Computed values

Calculations on C$_9$H$_7$N$_5$ [No. 2] with r2SCAN+rVV10 yield an elastic constant C$_{45}$ of 2.5 GPa, an elastic constant C$_{46}$ of 1.1 GPa and an elastic constant C$_{56}$ of -1.7 GPa.